At the r2SCAN level, the Ag-In compound Ag8In (I4/mmm, tetragonal) shows a r2SCAN resistivity of a square wire of width 8 nm at 300 K, including any spin-orbit correction of 13.4 μΩ-cm, a Drude relaxation time at 300 K (r2SCAN, with any spin-orbit correction) of 19.0 fs, a phonon contribution to the electrical resistivity at 77 K (Ziman formula) of 0.87 μΩ-cm, a plasma energy ħω_p calculated with r2SCAN, including any SOC shift of 7.82 eV, a d ln ρ_e-ph/dT at T = 300 K (r2SCAN, SOC-corrected where applicable) of 0.345 % per K and a r2SCAN electrical resistivity anisotropy ratio (max/min, including any SOC correction) of 1.08.
According to r2SCAN, sodium barium oxide (Na2BaO) (P4/nmm, tetragonal) (spin-orbit: if heavy) has a r2SCAN resistivity of a square wire of width 8 nm at 300 K, including any spin-orbit correction of 24.6 μΩ-cm.